DFT results

Crystal	Space group	Functional	Spectral extent of optical hyperbolicity [eV]	Absorptive part ε<sub>2</sub> of the interband dielectric function averaged from 800 to 2500 nm
Ag1 Au2 Ba2	C2/m, #12	DFT (r2SCAN)	0.00	28
MgIn19	P4/mmm	DFT (r2SCAN)	0.00	58
Al4 Mn1 Ni5	P4/mmm, #123	DFT (r2SCAN)	0.00	19
Ga1 Mg6 Rh5	Immm, #71	DFT (r2SCAN)	0.00	41
Mo3 V2 W4	P-3m1, #164	DFT (r2SCAN)	0.00	38
La8 S1 Sb3 Te4	R-3m, #166	r2SCAN+rVV10	0.00	5.8
Sc5RhIr4	P4/mmm	DFT (r2SCAN)	0.00	59
Ag3 Al4 Ba2 Ga1	P-4m2, #115	DFT (r2SCAN)	0.00	34